Computed values

1. Y3Ir2PdIn2Sn [Amm2]: DFT-r2SCAN worst-axis ρ0λ 21.5 ×10⁻¹⁶ Ω m²